First-principles data

Calculations on a substitutional Zn impurity at the B site (next to 1 C) in B₆C [R-3m, #166] (1 of 48 replaced) with HSE06 hybrid DFT yield a substitutional energy of 4.41 eV.
With r²SCAN+rVV10 shifted to the HSE06 gap, we obtain for C12H30Cl3CoN6 [#148] a direct absorption onset at α = 1 μm⁻¹ of 3.86 eV, a computed onset–gap separation (E_onset − E_gap) of 0.03 eV, a direct absorption onset at α = 10 μm⁻¹ of 4.98 eV, a direct-transition absorption coefficient α(589 nm) of 0.00 per μm and a η_max of an ideal 0.5 μm thick solar cell (direct transitions only) of 0.1 %.
With r²SCAN + SOC, we obtain for CrLaB4 [#55] an orbital contribution to the Cr magnetic moment with spins oriented along the a axis of -0.022 μ_B and an orbital magnetic moment of chromium with spins along the b axis of -0.022 μ_B.
Calculations on MnMgTeO6 [#149] (8 GPa) with mTASK (remark: not the ground state) yield a total magnetic moment per atom of 0.33 μ_B/atom.
Calculations on CuRh2W [#59] with r2SCAN meta-GGA yield a resistivity × MFP, worst axis of 24.6 ×10⁻¹⁶ Ω m².
With mBEEF, we obtain for Co2RhIrMo4 [#123] a volume per atom of 13.4 Å³/atom.
With r²SCAN+rVV10, we obtain for C11H14N2OS [#2] an E above hull of 131 meV atom⁻¹, a cohesive energy of 4.75 eV atom⁻¹ and a ρ_calc of 1.39 g/cm3.
Calculations on a (11-20)-oriented surface of MoV6 [#148] (11.1 Å thick) with MACE-MPA-0 (machine-learned potential) yield a surface energy γ of 2.95 J/m2.